Hf2 O5 Sn1 (space group C2/c, monoclinic) was studied in HSE06, where its cell volume V (64 atoms) equals 863.4 Å³.

Cd1 Pb1 S1 Se1 (space group R3m, rhombohedral) was studied in LDA, where its volume of the unit cell (hexagonal axes, 12 atoms) equals 276.4 Å³.

Within r2SCAN, Ag1 Cu3 (space group Pmmm, orthorhombic) is found to have a conventional cell volume of 52.00 Å³, a number of atoms in the cell of 4 and a volume per atom of 13.00 Å³.

Within r2SCAN, MnCo4Pd (space group P2/m) is found to have a unit cell volume of 73.00 Å³, a number of atoms in the cell of 6 and a volume per atom of 12.17 Å³.

Within optPBE-vdW, As4 Ga2 P1 Sb3 (space group Imm2, orthorhombic) is found to have a volume of the conventional unit cell of 574.8 Å³ and a number of formula units Z of 2.

Sc2YN3 (space group Cmcm) was studied in PBEsol, where its volume of the unit cell (24 atoms) equals 294.4 Å³.

Cs2Cd2PBi (space group P4mm) was studied in TM, where its volume of the unit cell equals 196.3 Å³ and its number of atoms in the cell equals 6.

Au1 Nb3 Sn1 (space group P2₁/m, monoclinic) was studied in r2SCAN, where its unit cell volume (10 atoms) equals 185.0 Å³.

Within MACE-MPA-0 (machine-learned potential), Ag1 Al8 Cu2 Pt1 (space group C222, orthorhombic) is found to have a volume of the unit cell of 384.1 Å³, a number of formula units Z of 2 and a volume per atom of 16.00 Å³.

Within PBEsol, MgGa6Al (space group P4/mmm) is found to have a unit cell volume of 140.1 Å³ and a number of formula units Z of 1.

RaCaScSbO6 (space group F-43m) was studied in PET-MAD-S 1.6 (machine-learned potential), where its unit cell volume (40 atoms) equals 545.5 Å³.

Within PBEsol, N2 Zr3 (space group Immm, orthorhombic) is found to have a cell volume of 143.1 Å³, a number of atoms in the cell of 10 and a volume per atom of 14.31 Å³.